Computed values

intermetallic Ca2PtGa10 (space group I4/mmm, tetragonal) / r2SCAN / electrons per atom (filled shells, Pt 5d) 8.9 / band centre from the Fermi level (filled shells, Pt 5d) -4.15 eV / electrons per atom (filled shells, Ga 4s) 1.1 / band centre from the Fermi level (filled shells, Ga 4s) -6.80 eV / electrons per atom (filled shells, Ga 4p) 2.3 / band centre from the Fermi level (filled shells, Ga 4p) -3.69 eV